First-principles data

| formula | symmetry | method | remark | result |
|---|---|---|---|---|
| Nb2MnPt3 | Cmmm | r²SCAN | - | total magnetic moment per formula unit 0.00 μB |
| Ag3F2 | R32 | r²SCAN | - | magnetic moment 0.00 μB per formula unit |
| VPd7 | Fm-3m | r²SCAN | another spin order may be lower | net moment 1.55 μB per formula unit |
| HgZnSnO4 | P4122 | r²SCAN | - | total spin moment per formula unit 0.00 μB |
| CsZn4AsP2 | P4/mmm | HSE | - | net moment per formula unit 0.00 μB |
| MnFeCo2 | P4/mmm | GGA-PBEsol | - | total spin moment 8.82 μB per formula unit |
| BaIrGeO6 | P312 | DFT-LDA | not the ground state | net magnetic moment 1.24 μB/formula unit |
| TlGaO2 | P-1 | r²SCAN | - | magnetic moment 0.00 μB/formula unit |
| Co3CuNi4 | P4/mmm | OFR2 | - | magnetic moment per formula unit 7.62 μB |
| HfTaSb | I4/mmm | r²SCAN | - | total magnetic moment 0.00 μB/formula unit |
| NaZr2Zn6 | P6/mmm | r²SCAN | - | total magnetic moment per formula unit 0.00 μB |
| LiWRu2 | Fm-3m | r²SCAN | - | magnetic moment 0.00 μB per formula unit |
| BaCoSO | P21/m | r²SCAN | - | net moment per formula unit 0.00 μB |
| PbO2 | P63mc | r²SCAN+rVV10 | - | magnetic moment 0.00 μB per formula unit |
| Be2PoTe | P3m1 | r²SCAN+rVV10 | - | total magnetic moment per formula unit 0.00 μB |
| CrTi6C4Zr | P-6m2 | GGA-PBE | another spin order may be lower | net magnetic moment 2.38 μB per formula unit |
| TlTaBr6 | I-4 | vdW-DF-cx | - | total magnetic moment 0.00 μB per formula unit |
| BaPd2CdSn | P4/nmm | r²SCAN | - | total spin moment 0.00 μB/formula unit |
| monoclinic Nb6C5 | - | r²SCAN | - | total magnetic moment 0.00 μB per formula unit |
| RbReO3Cl | P21/m | HSE12 | another spin order may be lower | net moment 0.98 μB per formula unit |
| Sc3VO4Cl4 | Fmm2 | HSE06+D3(BJ) | another spin order may be lower | total magnetic moment 2.00 μB per formula unit |
| Sn2MnTe2F2 | P-4m2 | HSE | - | magnetic moment per formula unit 0.00 μB |
| LiIrPtGa4 | P4/mmm | r²SCAN | - | total spin moment 0.00 μB/formula unit |
| FeNi5As | P4/mmm | mBEEF | other calculations of this phase find no net moment | total spin moment per formula unit 5.15 μB |